DFT results

Within HSE06 hybrid DFT, a nearest-neighbor Al_{Zr}–Ga_{Hf} pair in HfZrO4 (space group Pc) (ordered arrangement of the alloy atoms) (remark: some electrons of Al_Zr–Ga_Hf(-4) may be the host's own; the host may rearrange around Al_Zr–Ga_Hf(-4); shallow levels aren't counted) is found to have a lowest stable charge of -4 e. Within HSE06 hybrid DFT, the point defect Al_{B} in h-BN (space group P63/mmc) (remark: some electrons of Al_B(-2) may be the host's own; shallow levels aren't counted) is found to have a lowest stable charge of -2 e. Within HSE06 hybrid DFT, a nearest-neighbor Zn_{Sn}–Zn_{Sn} pair in cassiterite (SnO2) (remark: Zn_Sn–Zn_Sn(-4) may not be converged; shallow levels aren't counted) is found to have a lowest stable charge of -4 e. Within HSE06 hybrid DFT, a nearest-neighbor C_{O}–Zr_{Al} pair in corundum (Al2O3) (remark: C_O–Zr_Al(-3) has rearranged away from the named sites; the host may rearrange around C_O–Zr_Al(-3); shallow levels aren't counted) is found to have a lowest stable charge of -3 e.